According to HSE12s, C incorporated on the N sublattice (site 2 of 3) in Ca2MoN3 in P-1 (1 in every 18 substituted) has a calculated gap between filled and empty levels of 1.132 eV, a net spin moment of the cell of 1 μB and a largest spin moment on one atom of 0.200 μB.

According to GW (G0W0 from HSE06), O incorporated on the N sublattice (site 2 of 3) in GaAl5N5P in R3 (1 in every 10 substituted) has a calculated gap between filled and empty levels of 1.742 eV.

According to HSE06, Dy incorporated on the Lu sublattice in pyrochlore lutetium stannate (1 in every 8 substituted) has a calculated gap between filled and empty levels of 4.386 eV, a net spin moment of the cell of 5 μB and a largest spin moment on one atom of 4.909 μB.

According to HSE06, Zn incorporated on the Hg sublattice (next to 4 Te) in ordered HgS0.25Te0.75 in P-4m2 (1 in every 16 substituted) has a calculated gap between filled and empty levels of 0.195 eV.